Simulation summary

compound; symmetry; theory; result
BaAu2Se2; I41/amd; DFT-r2SCAN; "unit cell volume 597.8 Å³; number of formula units Z 4"
Ge7C; P3m1; DFT-PBE; "unit cell volume 168.6 Å³; number of formula units Z 1"
Zn3CuO4; Pm-3m; rVV10; unit cell volume (Z = 1) 81.22 Å³
PdPtMg2; #65; DFT-PBEsol; unit cell volume (Z = 2) 123.1 Å³
Cu4SrAs2; #166; DFT-PBEsol; "unit cell volume (hexagonal axes) 343.8 Å³; number of formula units Z 3; volume per atom 16.37 Å³"
AgPdI3O9; #2; DFT (LDA); "unit cell volume 400.1 Å³; number of formula units Z 2"
Rh6MoSi; #123; DFT-HSE06; "unit cell volume 107.5 Å³; number of formula units Z 1"
TiBaN2; #129; DFT-r2SCAN; unit cell volume (8 atoms) 127.9 Å³
Sb2Ni4O9; P21; PBE+U; "unit cell volume 402.6 Å³; number of atoms in the cell 30; volume per atom 13.42 Å³"
Nb2RuIrO8; Imm2; DFT-PBEsol; "unit cell volume 266.8 Å³; number of formula units Z 2"
BiCdSrK2Sb; #24; DFT-HSE06; unit cell volume (Z = 4) 914.9 Å³
OsBa2O3N; #63; DFT-r2SCAN; unit cell volume (28 atoms) 427.0 Å³